{"formula": "Na2CdSbH", "sg": "P4/mmm", "xc": "DFT-LDA", "unit cell volume (5 atoms) [Å³]": 91.55}
{"formula": "Mg₄S₃Te", "sg": "Cm, no. 8", "xc": "GGA-PBEsol", "unit cell volume [Å³]": 398.7, "number of formula units Z": 2}